[GW (G0W0@r2SCAN)] lutetium mercury fluoride Lu2HgF8 (Cm, monoclinic), start: r²SCAN: calculated band gap = 6.68 eV